DFT results

film of NaCl(100) on ScF₃(100) by r2SCAN+rVV10 with HSE06 band edges → valence band offset (NaCl relative to ScF₃) 2.44 eV, conduction band offset (NaCl relative to ScF₃) 0.330 eV
SrB2S4 in P21/c by r2SCAN meta-GGA → minimum boron–sulfur bond distance d_min 1.88 Å, minimum strontium–sulfur bond distance d_min 2.97 Å
Ba₃P₃Pd₂ in No. 63 by r2SCAN+rVV10 → ρλ along the worst axis 488 ×10⁻¹⁶ Ω m²
HfInO₆Ru in No. 102 by r2SCAN meta-GGA → conduction-band density-of-states effective mass 1.5 m_0, NC (300 K) 4.6e+19 per cm³, energy distance to the next-lowest conduction band with the same spin orientation 0.41 eV, effective mass (holes) 3.6 m_0, DOS effective mass m*_DOS (holes) 7.9 m_0, valence band effective density of states Nv at room temperature 5.5e+20 per cm³
LaFe4B in P6/mmm by r2SCAN with spin–orbit coupling → magnetocrystalline anisotropy K -3.07 MJ/m³, magnetocrystalline energy -0.40 meV per magnetic atom, μ₀M_spin 1.21 T
CdPSb in No. 5, P vacancy (V_P), under the most favorable growth conditions for the defect by r2SCAN+rVV10 with HSE06 band edges → defect formation energy of the +1 charge state for EF at the valence band edge 0.69 eV, defect formation energy of the 0 charge state for EF at the valence band edge 1.39 eV, defect formation energy of the -1 charge state for EF at the valence band edge 2.45 eV
NbNiSi in No. 62 by r2SCAN meta-GGA → bulk modulus K 222 GPa
titanite-type CaO₅Si₂ in No. 15, evaluated at temperature T = 300 K by r2SCAN meta-GGA → lattice thermal conductivity along the a axis 10 W/(m K), lattice thermal conductivity κl in the b direction 10 W/(m K), c-axis phonon thermal conductivity kph 12 W/(m K)
orthorhombic CoMnSi by PBEsol+DMFT at 600 K with a fixed double counting, paramagnetic → Eg (DMFT, paramagnetic) 0.0 eV, largest single-axis instantaneous local moment from dynamical mean-field theory 3.23 μB, DMFT persistent local moment 2.94 μB
GeRuSiO6 in P21 by r2SCAN meta-GGA → largest atom-resolved magnetic moment 0.94 μB, saturation magnetization 0.01 T, magnitude of the spin polarisation P at the Fermi energy 3 %
CoCuEuP₂ in No. 119 by r2SCAN meta-GGA → bulk modulus K 76 GPa
PaCm₄O₁₀ in No. 139 by r2SCAN meta-GGA → total spin mag. moment incl. SO coupling 24.29 μB per formula unit